Calculated properties

Task: estimate the r²SCAN+U result for CoSb2O4 (space group P42/m) (at 300 K).
Answer: phononic part of the thermal conductivity for heat flow along the crystallographic a axis 2.4 W/m-K, LTC along the b-axis 2.4 W/m-K and lattice thermal conductivity along [001] 3.2 W/m-K

Q: What does r²SCAN give for AgCrZrS$_{4}$ (space group P2/m, no. 10) (300 K)?
A: The phononic part of the thermal conductivity for heat flow along the crystallographic a axis is 1.1 W/m-K, the LTC along the b-axis is 2.3 W/m-K and the lattice thermal conductivity along [001] is 0.47 W/m-K.

Q: What does r²SCAN give for CuRhAsO$_{6}$ (space group P$\bar{3}$1c, no. 163) (300 K)?
A: The phonon thermal conductivity (κ$_{ph}$) is 7.9 W/m-K, the isotopically pure lattice thermal conductivity is 7.9 W/m-K, the κ$_{lat}$ (grain size 100 nm) is 6.1 W/m-K, the lattice heat diffusivity is 2.6 mm²/s, the isochoric volumetric heat capacity is 3.05 MJ/(m³ K) and the heat-capacity-weighted relative anharmonic linewidth (% of phonon frequency) is 2.0.

Task: estimate the r²SCAN+U result for MgNiPdO$_{4}$ (space group Imma, no. 74) (300 K).
Answer: phononic part of the thermal conductivity for heat flow along the crystallographic a axis 31 W/m-K, LTC along the b-axis 43 W/m-K and lattice thermal conductivity along [001] 31 W/m-K

Task: estimate the r²SCAN result for sibirskite (CaBO$_{2}$(OH)) (600 K).
Answer: phononic part of the thermal conductivity for heat flow along the crystallographic a axis 2.8 W/m-K, LTC along the b-axis 2.7 W/m-K and lattice thermal conductivity along [001] 2.4 W/m-K

Q: What does r²SCAN give for Cu2ZnSiTeS3 (space group Cm) (at 600 K)?
A: The phonon thermal conductivity (κ$_{ph}$) is 2.6 W/m-K, the isotopically pure lattice thermal conductivity is 2.6 W/m-K, the κ$_{lat}$ (grain size 100 nm) is 1.5 W/m-K, the lattice heat diffusivity is 1.3 mm²/s, the isochoric volumetric heat capacity is 2.03 MJ/(m³ K) and the heat-capacity-weighted relative anharmonic linewidth (% of phonon frequency) is 6.9.

Q: What does r²SCAN give for HfTiO$_{4}$ (space group P$\bar{1}$, no. 2) (600 K)?
A: The phononic part of the thermal conductivity for heat flow along the crystallographic a axis is 3.2 W/m-K, the LTC along the b-axis is 3.3 W/m-K and the lattice thermal conductivity along [001] is 2.5 W/m-K.

Task: estimate the r²SCAN+U result for farringtonite-type Co3(PO4)2 (space group P21/c) (at 300 K).
Answer: phonon thermal conductivity (κ$_{ph}$) 3.8 W/m-K, isotopically pure lattice thermal conductivity 3.8 W/m-K, κ$_{lat}$ (grain size 100 nm) 3.0 W/m-K, lattice heat diffusivity 1.7 mm²/s, isochoric volumetric heat capacity 2.28 MJ/(m³ K) and heat-capacity-weighted relative anharmonic linewidth (% of phonon frequency) 2.2